First-principles data

Calculations on C20H24F6N6O2Si (P-1) with r²SCAN+rVV10 yield a density-of-states mass of conduction electrons of 5.2 m_0, a Nc at 300 K of 2.9e+20 per cm³, an energy separation between the two lowest conduction bands of 0.16 eV, a hole eff. mass of 5.1 m_0, a mdh* of 7.6 m_0 and a Nv at 300 K of 5.2e+20 per cm³.
With r²SCAN+rVV10, we obtain for CuYBaSe3 (Cmcm) a density-of-states mass of conduction electrons of 0.64 m_0, a Nc at 300 K of 1.3e+19 per cm³, an energy separation between the two lowest conduction bands of 0.47 eV, a hole eff. mass of 0.74 m_0, a mdh* of 0.81 m_0 and a Nv at 300 K of 1.8e+19 per cm³.
With r2SCAN, we obtain for FeCu4BiPbS6 (Pmc2_1) a density-of-states mass of conduction electrons of 7.3 m_0, a Nc at 300 K of 5e+20 per cm³, a CB1–CB2 separation within the CBM spin channel of 0.00 eV, a hole eff. mass of 1.8 m_0, a mdh* of 1.7 m_0 and a Nv at 300 K of 5.5e+19 per cm³.
With r2SCAN, we obtain for LiNdTiO4 (P4/nmm) a density-of-states mass of conduction electrons of 2.4 m_0, a Nc at 300 K of 9.6e+19 per cm³, an energy separation between the two lowest conduction bands of 0.00 eV, a hole eff. mass of 3.9 m_0, a mdh* of 12 m_0 and a Nv at 300 K of 9.8e+20 per cm³.
Calculations on InCa3N3 (Cmcm) with r2SCAN yield a density-of-states mass of conduction electrons of 0.26 m_0, a Nc at 300 K of 3.4e+18 per cm³, an energy separation between the two lowest conduction bands of 1.26 eV, a hole eff. mass of 0.70 m_0, a mdh* of 1.4 m_0 and a Nv at 300 K of 4.1e+19 per cm³.
With r²SCAN+rVV10, we obtain for KYbBi (P4/nmm) a density-of-states mass of conduction electrons of 0.98 m_0, a Nc at 300 K of 2.4e+19 per cm³, an energy separation between the two lowest conduction bands of 0.00 eV and a valence-band separation Ev1 − Ev2 of 0.00 eV.
Calculations on Cu2C4N2H4SI2 (P-1) with r²SCAN+rVV10 yield a density-of-states mass of conduction electrons of 4.0 m_0, a Nc at 300 K of 2e+20 per cm³, an energy separation between the two lowest conduction bands of 0.39 eV, a hole eff. mass of 3.1 m_0, a mdh* of 5.0 m_0 and a Nv at 300 K of 2.8e+20 per cm³.
With r²SCAN+U, we obtain for CeLiCs2F6 (Fm-3m) a density-of-states mass of conduction electrons of 44 m_0, a Nc at 300 K of 7.2e+21 per cm³, a CB1–CB2 separation within the CBM spin channel of 0.00 eV, an energy distance to the bottom of the conduction band of opposite spin of 0.71 eV, a mdh* of 34 m_0 and a Nv at 300 K of 5e+21 per cm³.
Calculations on C6H24I2N4O2 (P2_1/c) with r²SCAN+rVV10 yield a density-of-states mass of conduction electrons of 1.3 m_0, a Nc at 300 K of 3.6e+19 per cm³, an energy separation between the two lowest conduction bands of 0.04 eV, a hole eff. mass of 2.1 m_0, a mdh* of 5.9 m_0 and a Nv at 300 K of 3.6e+20 per cm³.
Calculations on HgAg2Cl4 (I-42m) with r²SCAN+rVV10 yield a density-of-states mass of conduction electrons of 0.36 m_0, a Nc at 300 K of 5.3e+18 per cm³, an energy separation between the two lowest conduction bands of 3.07 eV, a hole eff. mass of 2.2 m_0, a mdh* of 3.4 m_0 and a Nv at 300 K of 1.6e+20 per cm³.
Calculations on Pb2TeI2 (P-3m1) with r²SCAN+rVV10 yield a density-of-states mass of conduction electrons of 0.40 m_0, a Nc at 300 K of 6.3e+18 per cm³, an energy separation between the two lowest conduction bands of 0.55 eV, a hole eff. mass of 0.53 m_0, a mdh* of 0.52 m_0 and a Nv at 300 K of 9.4e+18 per cm³.
With r²SCAN+U+rVV10, we obtain for TiNa6I8 (R-3m) a density-of-states mass of conduction electrons of 3.8 m_0, a Nc at 300 K of 1.8e+20 per cm³, a CB1–CB2 separation within the CBM spin channel of 0.62 eV, an energy distance to the bottom of the conduction band of opposite spin of 0.81 eV, a hole eff. mass of 14 m_0 and a mdh* of 7.7 m_0.
Calculations on Cr9Ga3SrO19 (P6_3/mmc) with r²SCAN+U yield a density-of-states mass of conduction electrons of 3.0 m_0, a Nc at 300 K of 1.3e+20 per cm³, a CB1–CB2 separation within the CBM spin channel of 0.00 eV, a hole eff. mass of 37 m_0, a mdh* of 18 m_0 and a Nv at 300 K of 2e+21 per cm³.
With r2SCAN, we obtain for LaGeBO5 (P31) a density-of-states mass of conduction electrons of 0.65 m_0, a Nc at 300 K of 1.3e+19 per cm³, an energy separation between the two lowest conduction bands of 0.28 eV, a hole eff. mass of 2.7 m_0, a mdh* of 10 m_0 and a Nv at 300 K of 8.5e+20 per cm³.
With r²SCAN+rVV10, we obtain for Ba2TiS4 (I4/mmm) a density-of-states mass of conduction electrons of 0.84 m_0, a Nc at 300 K of 1.9e+19 per cm³, an energy separation between the two lowest conduction bands of 0.78 eV, a hole eff. mass of 0.70 m_0, a mdh* of 1.9 m_0 and a Nv at 300 K of 6.3e+19 per cm³.
With r2SCAN, we obtain for Sn2Ni2TiHf (Pm) a density-of-states mass of conduction electrons of 1.8 m_0, a Nc at 300 K of 6e+19 per cm³, an energy separation between the two lowest conduction bands of 0.00 eV, a hole eff. mass of 1.0 m_0, a mdh* of 3.7 m_0 and a Nv at 300 K of 1.8e+20 per cm³.
Calculations on NiMg2K3F9 (P-3m1) with r²SCAN+U yield a density-of-states mass of conduction electrons of 21 m_0, a Nc at 300 K of 2.3e+21 per cm³, a CB1–CB2 separation within the CBM spin channel of 0.00 eV, a hole eff. mass of 27 m_0, a mdh* of 22 m_0 and a Nv at 300 K of 2.6e+21 per cm³.
Calculations on ZrCrCeO6 (P4_2nm) with r²SCAN+U yield a density-of-states mass of conduction electrons of 6.2 m_0, a Nc at 300 K of 3.9e+20 per cm³, a CB1–CB2 separation within the CBM spin channel of 0.00 eV, an energy distance to the bottom of the conduction band of opposite spin of 1.37 eV, a hole eff. mass of 5.3 m_0 and a mdh* of 8.4 m_0.
Calculations on Cs3AtCl2 (P-3m1) with r²SCAN+rVV10 yield a density-of-states mass of conduction electrons of 0.37 m_0, a Nc at 300 K of 5.6e+18 per cm³, an energy separation between the two lowest conduction bands of 1.26 eV, a hole eff. mass of 3.9 m_0, a mdh* of 6.5 m_0 and a Nv at 300 K of 4.2e+20 per cm³.
With r²SCAN+U, we obtain for iron(III) titanate (Fe2TiO5) (C2/c) a density-of-states mass of conduction electrons of 5.5 m_0, a Nc at 300 K of 3.2e+20 per cm³, a CB1–CB2 separation within the CBM spin channel of 0.01 eV, a hole eff. mass of 2.4 m_0, a mdh* of 3.2 m_0 and a Nv at 300 K of 1.4e+20 per cm³.
With r2SCAN, we obtain for Al5AgSe8 (C2) a density-of-states mass of conduction electrons of 0.27 m_0, a Nc at 300 K of 3.5e+18 per cm³, an energy separation between the two lowest conduction bands of 0.35 eV, a hole eff. mass of 1.5 m_0, a mdh* of 2.0 m_0 and a Nv at 300 K of 6.9e+19 per cm³.
Calculations on Ti4ZrSr5O15 (P4/mmm) with r2SCAN yield a density-of-states mass of conduction electrons of 1.3 m_0, a Nc at 300 K of 3.5e+19 per cm³, an energy separation between the two lowest conduction bands of 0.02 eV, a hole eff. mass of 2.5 m_0, a mdh* of 5.9 m_0 and a Nv at 300 K of 3.6e+20 per cm³.
With r²SCAN+U, we obtain for Fe4Cs7F15 (P2_1/c) a density-of-states mass of conduction electrons of 0.52 m_0, a Nc at 300 K of 9.3e+18 per cm³, a CB1–CB2 separation within the CBM spin channel of 0.27 eV, a mdh* of 27 m_0, a Nv at 300 K of 3.5e+21 per cm³ and a splitting between the top valence band and the next same-spin band of 0.00 eV.
Calculations on C2H9GeNO (Pnma) with r²SCAN+rVV10 yield a density-of-states mass of conduction electrons of 1.4 m_0, a Nc at 300 K of 3.9e+19 per cm³, an energy separation between the two lowest conduction bands of 0.39 eV, a hole eff. mass of 2.4 m_0, a mdh* of 4.8 m_0 and a Nv at 300 K of 2.6e+20 per cm³.